{"formula": "ScTaMgAs", "sg": "Pmmn, #59", "xc": "r²SCAN", "conventional cell volume (Z = 2) [Å³]": 165.4, "volume per atom [Å³]": 20.68}